Calculated properties

Calculations on Zn₄Cu₂Hf in I4/mmm with r2SCAN yield an energy above hull of 82 meV/atom, a cohesive energy of 2.98 eV/atom, a states at Fermi level of 0.43 per eV per atom, an unenhanced Sommerfeld coefficient of 7.14 mJ/(mol K²), a density of 9.55 g/cm³ and a formation energy with spin-orbit coupling of -0.120 eV/atom.
With r2SCAN, we obtain for Sc2RuC2 in P4/mbm an energy above hull of 72 meV/atom, a cohesive energy of 6.43 eV/atom, a states at Fermi level of 0.22 per eV per atom, an unenhanced Sommerfeld coefficient of 2.55 mJ/(mol K²) and a density of 6.26 g/cm³.
Calculations on Cu₃CoMg₄ in P4/mmm with PBEsol+DMFT yield an electronic heat capacity coefficient γ of 20.272 mJ/(mol K²).
With PBEsol+DMFT, we obtain for VHfS₄ in P2/m an electronic heat capacity coefficient γ of 25.332 mJ/(mol K²).
Calculations on Zn2NF in Pna21 with r2SCAN yield an isochoric heat capacity (50 K) of 25.2 J/(mol K), an isochoric heat capacity (100 K) of 48.4 J/(mol K), an isochoric heat capacity (200 K) of 70.0 J/(mol K), an isochoric heat capacity (298 K) of 81.2 J/(mol K), an isochoric heat capacity (600 K) of 93.6 J/(mol K) and an isochoric heat capacity (1000 K) of 97.6 J/(mol K).
With a learned potential, harmonic, at constant volume, without any electrons' part, on a structure that the potential relaxed and DFT didn't, we obtain for SiS₂ in I4̄3m a harmonic heat capacity at 298 K by a learned potential of 60.0 J/(mol K). As measured, SiS2 (Ibam) has a heat capacity of 77.5 J/(mol K) (298 K).
Calculations on VGeSb in P4/nmm with r2SCAN yield an energy above hull of 60 meV/atom, a cohesive energy of 3.86 eV/atom, a states at Fermi level of 0.26 per eV per atom, an unenhanced Sommerfeld coefficient of 1.83 mJ/(mol K²), a density of 7.86 g/cm³ and a formation energy with spin-orbit coupling of -0.163 eV/atom.
Calculations on NiV2S4 in C2/m (on the lattice of NiAl2S4) with PBEsol+DMFT yield an electronic heat capacity coefficient γ of 33.642 mJ/(mol K²).